monoclinic SnCd5S3Te3 (#8); GGA-PBEsol; unit cell volume (24 atoms): 580.7 Å³
cubic Pa3Ni3Sn4 (#220); r²SCAN; unit cell volume: 826.8 Å³; number of atoms in the cell: 40
tetragonal LaScO3 (#140); GGA-PBEsol; unit cell volume (20 atoms): 258.7 Å³
tetragonal CaPtZnAl2 (#107); GGA-PBEsol; unit cell volume (10 atoms): 187.8 Å³; volume per atom: 18.78 Å³
rhombohedral BaBi2HfO6 (#146); HSE; unit cell volume (hexagonal axes): 491.1 Å³; number of atoms in the cell: 30
tetragonal ZrTiSn (#129); GGA-PBEsol; unit cell volume: 121.9 Å³; number of atoms in the cell: 6; volume per atom: 20.32 Å³
Li8TiO6 (P63cm); rigid-ion Morse (force field); unit cell volume (Z = 2): 293.1 Å³
CaAgAuGeS4 (C2); PET-OMAD-S (machine-learned potential); unit cell volume (Z = 2): 348.0 Å³
NiAlGa (Amm2); HSE; unit cell volume: 179.3 Å³; number of formula units Z: 4
Cd4STe3 (Cm); PET-OMAD-S (machine-learned potential); unit cell volume: 507.3 Å³; number of atoms in the cell: 16; volume per atom: 31.70 Å³
orthorhombic Na2CN2 (#43); r2SCAN+rVV10; unit cell volume (40 atoms): 567.2 Å³; volume per atom: 14.18 Å³
alpha-MnTe (#194); MACE-MPA-0 (machine-learned potential); unit cell volume (Z = 2): 95.70 Å³
orthorhombic YSc4N5 (#71); PET-MAD-S 1.6 (machine-learned potential); unit cell volume (Z = 2): 239.5 Å³
rock-salt HfC (Fm-3m); r²SCAN; unit cell volume: 99.92 Å³; number of atoms in the cell: 8; volume per atom: 12.49 Å³
orthorhombic CoPt3Ni2 (#65); GGA-PBEsol; unit cell volume (Z = 4): 309.2 Å³
InBr3 (C2/m); B3LYP (remark: it relaxed far from the starting structure); unit cell volume: 904.8 Å³; number of atoms in the cell: 16
CaMnSi2O6 (R-3); r²SCAN; unit cell volume (hexagonal axes, 30 atoms): 379.4 Å³
rhombohedral Ge3SnSi2N8 (#166); PET-OMAD-S (machine-learned potential); unit cell volume (hexagonal axes): 416.4 Å³; number of atoms in the cell: 42; volume per atom: 9.914 Å³
K2NaSnOF5 (I4mm); r²SCAN; unit cell volume (20 atoms): 307.7 Å³
L12 TaIr3; GGA-PBE; unit cell volume: 60.43 Å³; number of atoms in the cell: 4
ZrPd2 (I4/mmm); GGA-PBEsol; unit cell volume: 100.5 Å³; number of atoms in the cell: 6
orthorhombic Ca2GeAl (#63); r2SCAN+D3(BJ)-ATM; unit cell volume (Z = 4): 373.1 Å³
La3Pd5 (Cmcm); r²SCAN; unit cell volume (Z = 4): 707.8 Å³; volume per atom: 22.12 Å³
hexagonal TiGeC2 (#186); PET-OMat-S+D3(BJ) (machine-learned potential); unit cell volume: 100.6 Å³; number of formula units Z: 2
orthorhombic C5H5BrClN (#29); rVV10; unit cell volume (52 atoms): 639.9 Å³; volume per atom: 12.31 Å³
cubic KAlO2; PW91; unit cell volume (Z = 8): 528.9 Å³
tetragonal NbAuBi (#139); r²SCAN; unit cell volume: 263.3 Å³; number of atoms in the cell: 12
trigonal NaBaLaCl6 (#143); HSE; unit cell volume: 237.4 Å³; number of formula units Z: 1
monoclinic Cs2UO2Cl4 (#12); GGA-PBEsol; unit cell volume: 515.5 Å³; number of atoms in the cell: 18
monoclinic Na3TbHo2S6 (#12); r²SCAN; unit cell volume: 539.8 Å³; number of formula units Z: 2
orthorhombic Os2Si3 (#60); PET-MAD (a learned potential that was trained on r2SCAN), at its own relaxed structure and not DFT's; unit cell volume (Z = 8): 562.8 Å³
Ag2HgBr2I2 (P1); GFN1-xTB (tight binding); unit cell volume (Z = 1): 247.4 Å³